## InGa2BP4 [P1]
hybrid DFT (HSE06) results
energy relative to the Amm2 ordering: -11.37 meV/atom